Simulation summary

[DFT-r2SCAN] C2HfNb3Sn2 [P3m1] (remark: metallic, and in good metals electrons carry most of the heat): bulk over shear modulus = 2.14, longitudinal sound speed = 5.41 km/s, transverse sound speed = 2.90 km/s, mean sound speed = 3.24 km/s, Debye temperature = 381 K, minimum lattice thermal conductivity = 0.97 W/(m K)
[DFT-r2SCAN] Co2MgS4 [Fd-3m], at 600 K: frequency below which heat is carried (50%) = 72 cm-1, frequency below which heat is carried (90%) = 210 cm-1
[r2SCAN+rVV10] C16H14CdO7 [P-1]: electrons per atom (filled shells, O 2p) = 4.7, band centre from the valence band top (filled shells, O 2p) = -4.77 eV
[MACE-MPA-0 (machine-learned potential)] BaHBr2 [P2/m], neutral Ba vacancy (16-fold site), 32-atom cell, from the pure elements: formation energy = 6.0 eV
[DFT-r2SCAN] CuInCr4S8 [F-43m]: mean Bader basin volume (Cu) = 14.4 Å³, mean Bader basin volume (In) = 18.1 Å³, mean Bader basin volume (Cr) = 9.7 Å³, mean Bader basin volume (S) = 23.0 Å³
[Stillinger-Weber (force field)] Hg3S2Se2Zn [P3m1], +1% uniaxial strain along [1-100]: energy relative to the unstrained cell = 0.522 meV/atom, uniaxial stress, positive in tension = 0.683 GPa
[DFT-r2SCAN] Zr3RuZn2 [I4/mmm], I4/mmm order with 56% unlike pairs: density = 7.762 g/cm³, mean distance to the nearest neighbour = 2.848 Å, lattice constant a = 4.699 Å, lattice constant c = 19.59 Å
[r2SCAN+rVV10] Ge3As2Se6 [R-3m], (01-18) surface, ending in Se over As: tensile surface stress averaged over directions = -0.4 N/m
[DFT-r2SCAN] CuMn2Pt5 [I4/mmm]: nearest neighbours (Mn–Pt) = 2.73 Å, nearest neighbours (Pt–Cu) = 2.73 Å, nearest neighbours (Pt–Pt) = 2.73 Å
[DFT-r2SCAN] Au2Br3IRb6 [C2], on the lattice of Cs6Au2IBr3: lowest optical phonon at the zone centre (negative if imaginary) = 28.64 cm⁻¹, mean electronic relative permittivity = 2.579, long-wavelength refractive index (mean over directions) = 1.606
[DFT-r2SCAN] Hf3Ge1.5Si0.5 [P4/mbm], random alloy: volume = 19 Å³/atom
[PET-MAD-S 1.6 (machine-learned potential)] CaScPt2Ga2 [P-3m1]: lowest optical phonon at the zone centre (negative if imaginary) = 66.89 cm⁻¹
[DFT-r2SCAN] Fe3Sb [Fm-3m]: states at Fermi level with spin-orbit coupling = 0.70 per eV per atom
[DD-RSH-CAM with spin-orbit coupling] La2O5Zn2 [Pnma]: calculated excess of the least direct gap over the band gap by DD-RSH-CAM = 0.00 eV
[DFT-r2SCAN] GeO8Zr3 [I-42m]: highest mode slope = 3.2 cm-1/GPa, highest mode Gruneisen parameter = 0.92, least Gruneisen parameter of modes from 50 cm-1 = -0.07, bulk modulus = 217 GPa
[DFT-r2SCAN] Ca3Si2O7 [Ima2] (remark: signs depend on the cell's orientation): second-harmonic coefficient (d33) = 0.46 pm/V, second-harmonic coefficient (d32) = -0.17 pm/V, second-harmonic coefficient (d31) = -0.16 pm/V